DFT-HSE06 predicts that a random alloy of BN<sub>1−x</sub>As<sub>x</sub> (x = 0.036) (#194) (remark: The cell didn't keep the structure that is given, since its atoms moved up to 1.1 Å from their sites and the atoms of one kind of site moved 0.17 Å together, so its values are those of a distorted form) has a calculated fundamental gap including spin–orbit effects of 4.65 eV.
DFT-r2SCAN predicts that corundum-type Mg<sub>4</sub>Nb<sub>2</sub>O<sub>9</sub> (at 600 kelvin) has a median phonon MFP for thermal transport of 20 nm, a median velocity of the phonons responsible for heat conduction of 4.1 km s⁻¹ and a κ-weighted median phonon relaxation time of 4.0 ps.
DFT-HSE06 gives Ac3Ni2AlO9 (P-3m1) a calculated single-spin-channel band gap of 3.76 eV.
DFT-PBEsol predicts that cubic aluminium (#213) has a magnetization M of 0.00 Bohr magnetons per atom.
DFT-r2SCAN gives tetragonal Rh<sub>2</sub>ZnGa (#123) a Ga-site V<sub>zz</sub> of -1.01 ×10²¹ V/m², a Ga quadrupolar asymmetry parameter η<sub>Q</sub> of 0.00, a magnitude of C<sub>Q</sub>(Ga) of 4.19 MHz and a highest nuclear quadrupole resonance frequency of gallium of 2.10 MHz.
DFT-r2SCAN predicts that the (210) surface of MoRuP (Pnma) (ending in P over Mo) has an E<sub>surf</sub> of 2.10 J/m².
DFT-r2SCAN predicts that the tetragonal Y<sub>3</sub>ZrZn<sub>4</sub>(201) surface (#123) (outermost layer a half-occupied layer of Y, subsurface Zn, Y, Zn and Zr) has a change in distance of the outermost Y atoms from the slab midplane on relaxation of -0.11 Å.
DFT-r2SCAN gives TiFeAs (Pnma) a shear modulus of elasticity of 79 GPa and an elastic modulus (E) of 200 GPa.